Crystal; Symmetry; Functional; avg. imaginary dielectric constant from band-to-band transitions (800–2500 nm); Spectrally averaged (700–1350 nm) volume-normalised absorption of a small nanosphere in water [μm² per μm³]; Spectrally averaged (400–700 nm) volume-normalised absorption of a small nanosphere in water [μm² per μm³]
FeSiB; C2/m; r2SCAN; 13.0; 2.68; 8.8